First-principles data

Formula  Symmetry  Functional  Calculated Eg (direct) [eV]
monoclinic K2CuUCl8  P2/m  HSE06  1.19